Computed values

[HSE] Cs2KYCl6 (Fm-3m): unit cell volume (Z = 4) = 1434 Å³
[r2SCAN+rVV10+SOC] CdGe2Br6 (C2/m, monoclinic): unit cell volume (18 atoms) = 523.6 Å³
[SevenNet-0 (machine-learned potential)] Pd3AuBi6Sb2 (R-3, rhombohedral): unit cell volume (hexagonal axes) = 952.2 Å³, number of atoms in the cell = 36
[GGA-PBEsol] V2MoPb (Ama2): unit cell volume = 251.8 Å³, number of atoms in the cell = 16
[r²SCAN] ErWO4Br (P-1): unit cell volume = 490.8 Å³, number of formula units Z = 4
[r2SCAN+U] CsFeGaF6 (C2, monoclinic): unit cell volume = 324.7 Å³, number of formula units Z = 2
[PET-OMat-S (machine-learned potential)] Al5PAs2Sb2 (Imm2, orthorhombic): unit cell volume = 509.3 Å³, number of atoms in the cell = 20
[r2SCAN+U] Cu2CoO4 (Fd-3m): unit cell volume (56 atoms) = 562.8 Å³
[optB88-vdW] GaAlSeS (P3m1): unit cell volume = 94.52 Å³, number of formula units Z = 1
[GGA-PBEsol] BaPbHfNbO6 (P4/nmm, tetragonal): unit cell volume (20 atoms) = 273.7 Å³, volume per atom = 13.69 Å³
[r²SCAN] V2Ni3Be (P63/mmc): unit cell volume (12 atoms) = 133.0 Å³
[r²SCAN] NaNpO4 (C2/m, monoclinic): unit cell volume = 172.7 Å³, number of formula units Z = 2
[r²SCAN] MnCo2Ni9 (P4/mmm): unit cell volume = 130.0 Å³, number of formula units Z = 1
[PET-MAD-S 1.6 (machine-learned potential)] In3GaP4 (P1, triclinic): unit cell volume = 194.4 Å³, number of formula units Z = 1
[r²SCAN] Sr2Au2NiO2Se2 (I4/mmm, tetragonal) (remark: doubtful): unit cell volume = 322.6 Å³, number of formula units Z = 2
[HSE] Cu6AlGe (P4/mmm): unit cell volume = 100.7 Å³, number of formula units Z = 1
[r²SCAN] Zr6FeSb2 (P-62m, hexagonal): unit cell volume = 193.5 Å³, number of formula units Z = 1
[GGA-PBE] KLaZr2O6 (Pmm2, orthorhombic): unit cell volume = 145.1 Å³, number of formula units Z = 1
[LDA] BaHF (F-43m): unit cell volume = 227.2 Å³, number of formula units Z = 4, volume per atom = 18.93 Å³
[SevenNet-0 (machine-learned potential)] Hf2Nb3RuN6 (Amm2, orthorhombic): unit cell volume (Z = 2) = 267.0 Å³
[AM05] hauerite (manganese disulphide) (Pa-3, cubic): unit cell volume (Z = 4) = 159.8 Å³, volume per atom = 13.32 Å³
[rMS-RPBEl] ScZnIn2 (P4/mmm, tetragonal): unit cell volume (Z = 1) = 82.66 Å³
[EAM (force field)] FeNi2 (Cmcm, orthorhombic): unit cell volume = 126.1 Å³, number of formula units Z = 4, volume per atom = 10.51 Å³
[r2SCAN+rVV10] Ca6TeSe5 (C2/m): unit cell volume = 643.0 Å³, number of atoms in the cell = 24
[r²SCAN] Pb5MgSe3Te3 (P3m1, trigonal): unit cell volume (12 atoms) = 367.7 Å³
[r2SCAN+rVV10] SnBrCl (Pnma, orthorhombic): unit cell volume (Z = 4) = 340.7 Å³
[GGA-PBE] LuTaO4 (P2/c): unit cell volume (12 atoms) = 150.9 Å³
[rev-vdW-DF2] In2HfSe3 (P2_1/m, monoclinic): unit cell volume (Z = 2) = 329.2 Å³
[SevenNet-l3i5 (machine-learned potential)] Pb3SnS4 (C2/m, monoclinic): unit cell volume (16 atoms) = 425.1 Å³
[r²SCAN] IrRuNi4Al6 (I4mm): unit cell volume = 296.4 Å³, number of formula units Z = 2, volume per atom = 12.35 Å³
[LDA] half-Heusler MgAuSn: unit cell volume (12 atoms) = 256.4 Å³, volume per atom = 21.37 Å³
[GGA-PBEsol] Cd4Co (I4/m, tetragonal): unit cell volume = 180.7 Å³, number of formula units Z = 2